Simulation summary

1. MgNa2GeS4 (space group I-4): r2SCAN E_form -1.2 eV per atom
2. ReZn8Mg23Te32 (space group P-42m): r²SCAN+rVV10 E_form -0.8 eV per atom
3. Ru3Pd3Al5In (space group Cmm2): r2SCAN E_form -0.8 eV per atom
4. CeAgCsBr6 (space group P-31c): r²SCAN+rVV10 E_form -1.5 eV per atom
5. Al4Ga3Nb2 (space group C2/m): r2SCAN E_form -0.3 eV per atom
6. Sc2Rh4PbAl (space group P4/mmm): HSE06 E_form -1.1 eV per atom
7. ZrLa4N5 (space group I4): r2SCAN E_form -1.6 eV per atom
8. Ag2SnSeTe2 (space group Cmc21): r²SCAN+D3(BJ) (remark: doubtful: it includes the strain energy of another functional's geometry) E_form -0.2 eV per atom
9. Sn2Sr5Ge (space group I4/mmm): r2SCAN E_form -0.5 eV per atom
10. InBaO (space group P4/mmm): r2SCAN E_form -1.8 eV per atom
11. YInSbAsO8 (space group I-4m2): LDA (remark: doubtful: it includes the strain energy of another functional's geometry) E_form -2.1 eV per atom
12. GaNbSc2C (space group P4/mmm): r2SCAN E_form -0.6 eV per atom
13. Ga4BaC5 (space group Pm): r²SCAN+rVV10 E_form -0.2 eV per atom
14. rhombohedral PbCs4Br6: r2SCAN E_form -1.8 eV per atom
15. ordered Ge0.25Si0.75O2 (space group P3221): r2SCAN E_form -2.7 eV per atom
16. BiPt6Cr (space group P4/mmm): PET-OMat-S (machine-learned potential) E_form -0.1 eV per atom